r²SCAN+rVV10 gives InNbCl₆ (C2/m) a hull distance of 112 meV atom⁻¹, a crystal binding energy relative to isolated atoms of 3.60 eV per atom and a D_calc of 3.25 g/cc. r²SCAN+U and HSE06 predicts that Zr₉VO₂₀ (P1) (remark: signs depend on the cell's orientation) has a piezoelectric coefficient e31 of 0.32 C/m², a piezoelectric coefficient e32 of -0.12 C/m², a piezoelectric coefficient e33 of 0.34 C/m², a piezoelectric coefficient e34 of 0.07 C/m², a piezoelectric coefficient e35 of -0.10 C/m² and a piezoelectric coefficient e36 of -0.06 C/m². r2SCAN gives RhPtAuIn (Pmmm) a Rh 4d projected DOS at the Fermi level (states/eV per Rh atom) of 1.62, a Pt 5d projected DOS at the Fermi level (states/eV per Pt atom) of 0.71, an Au 5d projected DOS at the Fermi level (states/eV per Au atom) of 0.38, an In 5s projected DOS at the Fermi level (states/eV per In atom) of 0.13 and an In 5p projected DOS at the Fermi level (states/eV per In atom) of 0.13. r²SCAN+rVV10 gives Ga2BiAs (I-42d) an As-site field-gradient asymmetry parameter of 0.00.